DFT (r2SCAN) gives the random-alloy phase of Co2Fe0.25Hf0.75Al (Fm-3m, cubic) a mixing energy of 39.6 meV/atom, an interaction parameter of 0.845 eV per shared site, a net spin moment of 0.50 μB/atom, a density of 9.35 g/cm³ and a volume above Vegard's law of -0.6 %.